DFT results

crystal; space group; functional; result
orthorhombic Ba₂SiTe₅; #62; r2SCAN+rVV10; "convex hull distance ΔE_hull 0.0 meV/atom; cohesive energy (E_coh) 3.86 eV/atom; density 5.54 g cm⁻³; formation energy E_f calculated with spin–orbit coupling (SOC) -1.129 eV/atom"
monoclinic CsTlSe₄; #8; r2SCAN+rVV10; "convex hull distance ΔE_hull 68 meV/atom; cohesive energy (E_coh) 2.82 eV/atom; density 5.76 g cm⁻³; formation energy E_f calculated with spin–orbit coupling (SOC) -0.478 eV/atom"
tetragonal CsCd₂Zn₂As₃; #99; r2SCAN+rVV10; "convex hull distance ΔE_hull 21 meV/atom; cohesive energy (E_coh) 2.36 eV/atom; density 5.92 g cm⁻³"
triclinic La₃NiSiS₇; #1; r²SCAN; "convex hull distance ΔE_hull 13 meV/atom; cohesive energy (E_coh) 5.34 eV/atom; density 4.45 g cm⁻³"
monoclinic Cs₂MoCl₄F₂; #12; r2SCAN+U+rVV10; "convex hull distance ΔE_hull 14 meV/atom; density 3.57 g cm⁻³"
Sc2CrNpO8; Cmmm; r²SCAN; "convex hull distance ΔE_hull 70 meV/atom; cohesive energy (E_coh) 6.32 eV/atom; density 5.92 g cm⁻³; formation energy E_f calculated with spin–orbit coupling (SOC) -3.129 eV/atom"
orthorhombic LiAlOS; #26; r²SCAN; "convex hull distance ΔE_hull 71 meV/atom; cohesive energy (E_coh) 4.92 eV/atom; density 2.25 g cm⁻³"
trigonal Hg₃SnO₂F₆; #164; r2SCAN+rVV10; "convex hull distance ΔE_hull 0.0 meV/atom; cohesive energy (E_coh) 3.17 eV/atom; density 6.89 g cm⁻³; formation energy E_f calculated with spin–orbit coupling (SOC) -1.765 eV/atom"